Simulation summary

We ran PET-OMat-S (machine-learned potential) on tetragonal ordered CdS0.5Se0.5 in P4/mmm and found that its volume of the conventional unit cell (4 atoms) is 89.24 Å³ and its volume per atom is 22.31 Å³.
We ran PET-MAD-S 1.6 (machine-learned potential) on monoclinic InGaO3 in C2/m and found that its unit-cell volume is 245.9 Å³ and its number of atoms in the cell is 20.
We ran r²SCAN+rVV10 on monoclinic Cl6 Np1 Pd1 in C2/m and found that its cell volume V is 428.6 Å³, its number of formula units Z is 2 and its volume per atom is 26.79 Å³.
We ran DFT-PBE on quartz-type AlAsO4 and found that its unit cell volume is 262.4 Å³ and its number of formula units Z is 3.
We ran HSEsol on monoclinic Cu3 Ga2 In1 Te6 in Cm and found that its cell volume is 662.8 Å³ and its number of formula units Z is 2.
We ran PET-OMat-S (machine-learned potential) on orthorhombic Ag1 Mo4 Pt3 in Cmm2 and found that its unit-cell volume is 249.1 Å³ and its number of formula units Z is 2.
We ran DFT-HSE06 on rhombohedral Cd1 S1 Se1 Zn1 in R3m and found that its volume of the unit cell (hexagonal axes) is 291.1 Å³ and its number of formula units Z is 3.
When monoclinic Cd2 K1 Li2 O4 Rb1 in Cm is calculated with DFT-PBEsol, the unit cell volume is 296.5 Å³ and the number of formula units Z is 2.
When monoclinic N6 Nd1 Pr1 W2 in Pc is calculated with r²SCANh, the cell volume V (20 atoms) is 253.4 Å³.
When cubic Al2 Y1 in Fd-3m is calculated with PW91, the conventional cell volume is 488.0 Å³, the number of formula units Z is 8 and the volume per atom is 20.33 Å³.
We ran r²SCAN+rVV10 on AgTaSb2Te6 in P3 and found that its unit cell volume (Z = 4) is 1193 Å³.
We ran DFT (LDA) on tetragonal C1 O2 in P42/mnm and found that its unit-cell volume is 74.05 Å³, its number of atoms in the cell is 6 and its volume per atom is 12.34 Å³.